DFT results

r²SCAN+rVV10 predicts that cubic In8BiAs7 (indium bismuth arsenide) (F-43m) has a net moment of 0.00 μB/formula unit.
r²SCAN+rVV10 predicts that cubic Cs2AuBr (cesium gold bromide) (Fm-3m) has a net moment of 0.00 μB/formula unit.
revPBE+D3 predicts that cubic niobium monocarbide has a net moment of 0.00 μB/formula unit.
HSE gives trigonal Mg2ZnTe3O12 (P-31m) a net moment of 0.00 μB/formula unit.
r²SCANh gives trigonal CdSn3GeTe2Se3 (P3m1) a net moment of 0.00 μB/formula unit.
r²SCAN+U gives FeMoF6 (R-3) a net moment of 2.0 μB/formula unit.
mBEEF gives tetragonal Ti-W-Cu compound Ti4WCu3 (P4/mmm) (remark: another spin order may be lower) a net moment of 2.54 μB/formula unit.
r²SCAN gives tetragonal VCo4Ge6 (vanadium cobalt germanide) (I-42m) (remark: another spin order may be lower) a net moment of 3.31 μB/formula unit.